First-principles data

r²SCAN+rVV10 run on Rb2S2 (space group Immm, No. 71) finished: electron density of states mass = 1.2 m_e, effective density of conduction states at 300 K = 3.2e+19 per cm³, distance to the next conduction band = 1.68 eV, hole mass = 2.4 m_e, hole density of states mass = 2.4 m_e, effective density of valence states at 300 K = 9.1e+19 per cm³
HSE06 + SOC run on AgScSe3Sr (space group P2_1/m, No. 11), mobile electrons finished: highest power factor over relaxation time (300 K) = 4.5 ×10¹⁰ W/(m K² s), highest power factor over relaxation time (600 K) = 11 ×10¹⁰ W/(m K² s), highest power factor over relaxation time (900 K) = 17 ×10¹⁰ W/(m K² s)
r²SCAN+rVV10 run on CeGeKSe4 (space group P2_1, No. 4) finished: elastic constant (C44) = 10.0 GPa, elastic constant (C55) = 13.1 GPa, elastic constant (C66) = 13.5 GPa, elastic constant (C15) = -7.8 GPa, elastic constant (C25) = 0.8 GPa, elastic constant (C35) = 2.3 GPa
r²SCAN run on NaH4F5 (space group I41/a) finished: formation energy = -1.97 eV/atom